DFT results

At the r²SCAN+rVV10 level, Cd2SnSiAs4 (space group I-4) shows a bulk modulus B of 64 GPa.

According to PET-MAD-S 1.6 (machine-learned potential), ordered Sr<sub>0.25</sub>Ca<sub>0.75</sub>Te<sub>0.25</sub>S<sub>0.75</sub> (space group Amm2, #38) has a bulk modulus B of 51 GPa.

At the r²SCAN level, OsSi<sub>2</sub> (space group Cmce, #64) shows a bulk modulus B of 221 GPa.

According to r²SCAN, Ga<sub>5</sub>Ru<sub>6</sub>Mg (space group Immm, #71) has a bulk modulus B of 196 GPa.

At the r²SCAN level, In<sub>2</sub>Ti<sub>6</sub>S (space group P-62m, #189) shows a bulk modulus B of 117 GPa.

According to GGA-PBEsol, MnFePtPd (space group Imm2) has a bulk modulus B of 177 GPa.

According to r²SCAN, Au<sub>2</sub>RhMg<sub>4</sub> (space group R-3m, #166) has a bulk modulus B of 84 GPa.

At the r²SCAN+rVV10 level, H<sub>5</sub>As<sub>3</sub>O<sub>10</sub> (space group P-1, #2) shows a bulk modulus B of 32 GPa.